r²SCAN predicts that Ag4Al6Ba [P-6m2, #187] has an ε″ (interband, 3 eV) of 16 and an ε″ (interband, 5 eV) of 3.3.

r²SCAN+U predicts that Ni3O14P4 [P21/c, #14] has a magnetic moment per atom of 0.19 μB per atom.

r²SCAN+U predicts that BaCrLaO6Ti [Pmma, #51] has an occupation n_5p per Ba atom of 5.9, a Ba 5p-band center vs. VBM (occupied states) of -11.21 eV, an occupation n_5d per La atom of 1.1, a La 5d-band center vs. VBM (occupied states) of -3.65 eV, an occupation n_4f per La atom of 0.2 and a La 4f-band center vs. VBM (occupied states) of -2.59 eV.

r²SCAN predicts that InO6Rh3 [Cmmm, #65] has a largest spin magnetic moment in an atom-centered sphere of 0.62 μ_B.

r²SCAN+rVV10 gives monoclinic MoTe2(001) on tetragonal HfO2(101) (remark: this method failed a lab check: work of separation) a work of interfacial separation of 0.49 J/m^2.

r²SCAN gives Ra3Ti2O7 [I4/mmm] an occupation n_3d per Ti atom of 2.0, a Ti 3d-band center vs. VBM (occupied states) of -2.67 eV, an occupation n_2p per O atom of 5.1 and an O 2p-band center vs. VBM (occupied states) of -1.75 eV.

Boltzmann equation in r²SCAN, with Fe's mass set to 140 predicts that Fe2Ga3N5 [I-4m2, #119] (temperature: 300, mass of: Fe, mass: 140.0) has a mean phonon Γ/ω at 300 K (r2SCAN BTE, atomic mass of one species altered) of 0.24 %, a relative coherence contribution to the lattice thermal conductivity at 300 K (BTE, r2SCAN, one element's mass changed) of 0.18 %, a relative weight of four-phonon processes in the scattering of heat-conducting phonons at 300 K after changing the mass of one atomic species (r2SCAN Boltzmann transport) of 6.1 % and a mean free path above which phonons carry half of the heat at 300 K (Boltzmann transport equation, r²SCAN, altered mass for one element) of 157.0 nm.

In the lab, PrAlO3 (R-3c) shows a static permittivity of 23 (perovskite, ceramic, at microwave frequency). RPBE predicts that praseodymium aluminate [R-3c, #167] has a static dielectric constant κ of 29.6.